Q: What does r²SCAN give for PrRh2B2C (I4/mmm)?
A: The 11 component of the elastic stiffness tensor in Voigt notation is 281 GPa, the 12 component of the elastic stiffness tensor in Voigt notation is 185 GPa, the 13 component of the elastic stiffness tensor in Voigt notation is 148 GPa, the 33 component of the elastic stiffness tensor in Voigt notation is 313 GPa, the 44 component of the elastic stiffness tensor in Voigt notation is 45.7 GPa and the 66 component of the elastic stiffness tensor in Voigt notation is 147 GPa.

Task: estimate the r²SCAN result for Cr3PdB3 (Cmcm).
Answer: ΔE_f -0.2 eV/atom